DFT results

SrO (space group P63/mmc), started as P63/mmc | TM | energy relative to the rock-salt phase: 111.8 meV per atom